ZnAuF6 (R-3)
functional: DFT-HSE06
maximum magnitude of the atomic-sphere moment μ(Au): 0.42 Bohr magnetons
maximum magnitude of the atomic-sphere moment μ(F): 0.19 Bohr magnetons

cubic Ba$_{2}$CaPtO$_{6}$ (Fm$\bar{3}$m, no. 225)
functional: DFT-HSE06
maximum magnitude of the atomic-sphere moment μ(Pt): 0.69 Bohr magnetons
maximum magnitude of the atomic-sphere moment μ(O): 0.16 Bohr magnetons

triclinic Mg$_{2}$MnTaO$_{6}$ (P1, no. 1)
functional: DFT-HSE06
maximum magnitude of the atomic-sphere moment μ(Mn): 3.32 Bohr magnetons

PbZnCo2F8 (P2/m)
functional: DFT-HSE06
maximum magnitude of the atomic-sphere moment μ(Co): 2.65 Bohr magnetons

KCdCoCl5 (C2/c)
functional: DFT-HSE06
maximum magnitude of the atomic-sphere moment μ(Co): 2.60 Bohr magnetons

Ruddlesden–Popper Sr$_{2}$FeO$_{3}$F
functional: DFT-HSE06
maximum magnitude of the atomic-sphere moment μ(Fe): 3.83 Bohr magnetons
maximum magnitude of the atomic-sphere moment μ(O): 0.18 Bohr magnetons

rhombohedral BaMnF$_{6}$ (R$\bar{3}$m, no. 166)
functional: DFT-HSE06
maximum magnitude of the atomic-sphere moment μ(Mn): 2.53 Bohr magnetons

Fe3TeO8 (P2)
functional: DFT-HSE06
maximum magnitude of the atomic-sphere moment μ(Fe): 4.01 Bohr magnetons
maximum magnitude of the atomic-sphere moment μ(O): 0.12 Bohr magnetons